formula, space group, system, method, remark, result
AlVO4, P-1, "Al 2p core level, reference: aluminium, in space group 225", DFT-r2SCAN, -, binding energy from the valence band top 71.95 eV; binding energy shift -0.75 eV; initial state part of the shift -2.93 eV; screening part of the shift 2.18 eV
Ho2FeC4, "Ibam, no. 72", -, DFT-r2SCAN, -, resistivity times mean free path along worst axis 758 ×10⁻¹⁶ Ω m²
Ti3PdAl4, "P4/mmm, no. 123", (104) face, DFT-r2SCAN, -, work function 4.55 eV
gallium tantalate, "Pnc2, no. 30", chromium atom occupying a gallium lattice site, "the study of a defect (r2SCAN, against HSE06's band edges)", -, "defect's formation energy in mid-gap, under the growth that favours it -0.03 eV"
NaMo3S3, P63/m, -, DFT-r2SCAN, -, density 4.96 g/cm³; energy above competing phases 10 meV/atom; cohesive energy 4.69 eV/atom
AcZn2AlSi, Imm2, -, DFT-r2SCAN, -, volume 20.3 Å³ per atom
SrGe(BO3)2, "R-3, no. 148", -, DFT-r2SCAN, -, formation energy -2.59 eV per atom
AgPdF3, "P21/m, no. 11", -, DFT-HSE06, -, computed band gap 2.22 eV
ordered Sr1.5Ca1.5Sn5, "C2, no. 5", -, DFT-HSE06, -, formation energy -0.52 eV per atom
CaMgAgIn, "F-43m, no. 216", -, DFT-r2SCAN, -, bulk modulus 48 GPa
NaSr3NbO6, "R-3c, no. 167", -, DFT-r2SCAN, -, bulk over shear modulus 1.77; longitudinal sound speed 6.00 km/s; transverse sound speed 3.40 km/s; mean sound speed 3.78 km/s; Debye temperature 461 K; minimum lattice thermal conductivity 1.2 W/(m K)
triclinic magnesium pyrovanadate, -, -0.8% uniaxial strain along [100], DFT-r2SCAN, -, "energy relative to the unstrained cell 0.262 meV/atom; uniaxial stress, positive in tension -0.896 GPa"
GaTa4Se8, F-43m, -, DFT-r2SCAN, -, unscreened plasma energy of free electrons 1.29 eV; lowest plasmon 20.64 eV; sunlight absorbed by an opaque piece 67 %; daylight through a 10 nm film 44 %; mean interband ε2 from 800 to 2500 nm 3.8
Sr3ScP3, "P21/c, no. 14", magnesium atom occupying a scandium lattice site, DFT-HSE06, further charges may be stable, transition level above valence band (+3/-1) 0.46 eV; transition level below conduction band (+3/-1) 1.89 eV
CsK11Ga12H12, "P1, no. 1", far pair, DFT-r2SCAN, -, interaction energy of the pair (negative for attraction) -0.009 eV
lanthanum niobate, "I41/a, no. 88", oxygen self-interstitial, r2SCAN with HSE06 band edges, -, zero phonon line (electron capture at charge 0) 3.07 eV; relaxation energy (electron capture at charge 0) 2.77 eV